Al2AsP (I-42d)
functional: r2SCAN meta-GGA
highest mode slope: 7.2 cm-1/GPa
highest mode Gruneisen parameter: 1.41
least Gruneisen parameter of modes from 50 cm-1: -1.1
bulk modulus: 83 GPa

Y6Zn23 (Fm-3m)
functional: r2SCAN meta-GGA
highest mode slope: 4.9 cm-1/GPa
highest mode Gruneisen parameter: 1.80
least Gruneisen parameter of modes from 50 cm-1: 1.4
bulk modulus: 84 GPa

ZnInGaSeS3 (P1)
functional: r2SCAN meta-GGA
highest mode slope: 4.8 cm-1/GPa
highest mode Gruneisen parameter: 0.59
least Gruneisen parameter of modes from 50 cm-1: 0.0
bulk modulus: 43 GPa

α-Nb2C (Pnma)
functional: r2SCAN meta-GGA
highest mode slope: 3.3 cm-1/GPa
highest mode Gruneisen parameter: 1.19
least Gruneisen parameter of modes from 50 cm-1: 0.99
bulk modulus: 237 GPa

RbLu(SO4)2 (P2/c)
functional: r2SCAN meta-GGA
highest mode slope: 5.8 cm-1/GPa
highest mode Gruneisen parameter: 0.15
least Gruneisen parameter of modes from 50 cm-1: -0.03
bulk modulus: 34 GPa

BaAlGeF (P4/nmm)
functional: r2SCAN meta-GGA
highest mode slope: 5.6 cm-1/GPa
highest mode Gruneisen parameter: 0.89
least Gruneisen parameter of modes from 50 cm-1: -0.2
bulk modulus: 53 GPa

V2WSe4S2 (P3m1)
functional: r²SCAN+rVV10
highest mode slope: 3.4 cm-1/GPa
highest mode Gruneisen parameter: 0.26
least Gruneisen parameter of modes from 50 cm-1: 0.21
bulk modulus: 33 GPa

Cu2GaAlS4 (I-4)
functional: r2SCAN meta-GGA
highest mode slope: 7.0 cm-1/GPa
highest mode Gruneisen parameter: 1.41
least Gruneisen parameter of modes from 50 cm-1: 0.0
bulk modulus: 87 GPa

Ni2TaAl (Fm-3m)
functional: r2SCAN meta-GGA
highest mode slope: 2.7 cm-1/GPa
highest mode Gruneisen parameter: 1.84
least Gruneisen parameter of modes from 50 cm-1: 1.84
bulk modulus: 210 GPa

YPt4In4 (P6_3/mmc)
functional: r2SCAN meta-GGA
highest mode slope: 3.0 cm-1/GPa
highest mode Gruneisen parameter: 2.24
least Gruneisen parameter of modes from 50 cm-1: 1.3
bulk modulus: 132 GPa

Bi4GeTe7 (P-3m1)
functional: r²SCAN+rVV10
highest mode slope: 3.2 cm-1/GPa
highest mode Gruneisen parameter: 0.60
least Gruneisen parameter of modes from 50 cm-1: 0.2
bulk modulus: 29 GPa

GaCrSe3 (Pnma)
functional: r2SCAN meta-GGA
highest mode slope: 5.3 cm-1/GPa
highest mode Gruneisen parameter: 0.63
least Gruneisen parameter of modes from 50 cm-1: -0.3
bulk modulus: 35 GPa